[PBEsol] ZnPb4Se2Te3 (I-4m2), on the lattice of ZnHg4Se2Te3: lowest q = 0 optical phonon frequency ν_opt (minus sign if imaginary) = -68.98 cm-1
[r2SCAN] La₄O₁₉Re₆ (I23): maximum local magnetic moment = 0.37 Bohr magnetons, saturation magnetization = 0.00 T, unsigned degree of spin polarisation at E_F = 0.00 %, min(E_non-FM) − E_FM = -6 meV per magnetic atom